With PBE, we obtain for cubic AuBi3 [#221] a unit-cell volume of 114.5 Å³ and a number of atoms in the cell of 4.